* HgSSeZn [R3m, No. 160]: r²SCAN+rVV10 unit cell volume (hexagonal axes, 12 atoms) 286.9 Å³
* Lu3InP [Pm-3m]: PBEsol unit cell volume 127.5 Å³, number of formula units Z 1
* AuBe [R-3m, No. 166]: PET-MAD-S 1.6 (machine-learned potential) (remark: doubtful: it relaxed to a cell whose proportions differ from the given one's by over 8%) unit cell volume (hexagonal axes) 81.89 Å³, number of atoms in the cell 6, volume per atom 13.65 Å³
* AuBaS₆ [P-1, No. 2]: r²SCAN+rVV10 unit cell volume (Z = 1) 194.5 Å³, volume per atom 24.31 Å³